| crystal | space group | system | method | result |
|---|---|---|---|---|
| IrAsTe | Pca21 | -1.5% uniaxial strain along [010] | TASK | mh* (harmonic average over directions) 0.319 mₑ; median optical transition energy 4.255 eV |
| K3EuF7 | Cm | - | r²SCAN | Eu magnetic moment 5.46 μ_B |
| trigonal Ca₃ZnGe₅O₁₄ | P321 | at 300 K | r²SCAN | median mean free path Λ of thermal energy carriers 2.8 nm; median group speed of heat-conducting phonon modes 2.0 km/s; median lifetime of heat-carrying phonons 1.4 ps |
| monoclinic La₂Pt₆Sn | C2/m | - | r²SCAN | bandwidth of hyperbolic dispersion 0.00 eV; mean imaginary dielectric constant ε₂ due to interband transitions at wavelengths of 800 to 2500 nm 34 |